Computed values

NaCu₃Te₂ in R3m, no. 160 | r2SCAN+rVV10 | volume 21.1 Å³ per atom
La₂Ni₃ZnP₄ in P4̄m2, no. 115 | r²SCAN | volume 16.0 Å³ per atom
Au7Pt in Fm-3m | PET-OMAD-S (machine-learned potential) | volume 16.6 Å³ per atom
Zr2MoSe3Te3 in P3m1 | rVV10 | volume 26.8 Å³ per atom
CaMg4Sn5 in P4/mmm | r²SCAN | volume 24.7 Å³ per atom
Be₂Ge₃O₈ in Pmn2₁, no. 31 | r²SCAN | volume 8.6 Å³ per atom
KHgSbBr₆ in P312, no. 149 | r2SCAN+rVV10 | volume 34.7 Å³ per atom
Pb₂HgZn₂Te₅ in R3m, no. 160 | r²SCAN | volume 36.4 Å³ per atom
Au₂InSb in P2₁/m, no. 11, P21/m order with 60% unlike pairs | r²SCAN | volume 22.0 Å³ per atom
MgCdScN in P2/c, 2 + 2 superlattice | HSE06 | volume 18.1 Å³ per atom
Pt₃PbSb₂ in Cmcm, no. 63 | r²SCAN | volume 21.3 Å³ per atom
Zr2PbP in P63/mmc | N12 | volume 21.0 Å³ per atom
VNbMoP3 in R3 | r2SCAN+D3(BJ)-ATM | volume 14.5 Å³ per atom
Cs₂AgCuTe₂ in P6̄m2, no. 187 | HSE06 | volume 36.2 Å³ per atom
Rh₃Ir in Pm3̄m, no. 221 | optB88-vdW | volume 14.2 Å³ per atom
Bi₄Se₂S in R3̄m, no. 166 | r2SCAN+rVV10 | volume 29.9 Å³ per atom
La₅PdSe₄ in I4/mmm, no. 139 | r2SCAN+rVV10 | volume 28.2 Å³ per atom
RbNaMgO₂ in C2/c, no. 15, -1.5% biaxial strain in the (001) plane | r²SCAN | volume 15.5 Å³ per atom
IrPt₂PdSi₄ in Pm, no. 6, -1.6% uniaxial strain along [001] | PBEsol | volume 14.5 Å³ per atom
Sn₄Ge₂S₃Te₃ in P2/m, no. 10 | r²SCAN | volume 27.3 Å³ per atom
Zn₆HgSe₃Te₄ in R3m, no. 160 | HSE06 | volume 27.3 Å³ per atom
AgScSnSe₄ in Imma, no. 74 | r2SCAN+rVV10 | volume 25.3 Å³ per atom
LaRhPdIn in P3̄m1, no. 164 | r²SCAN | volume 21.6 Å³ per atom
NaPu(HF₂)₂F₂ in P2₁/c, no. 14 | r²SCAN | volume 12.8 Å³ per atom